First-principles data

r²SCAN+rVV10 gives rhombohedral TaWCo3Cu (#160) a conventional cell volume (hexagonal axes) of 228.0 Å³ and a number of formula units Z of 3.